HSE06 predicts that Na2Mg6(CO3)7 (P-3, No. 147) has a computed bandgap energy of 6.74 eV.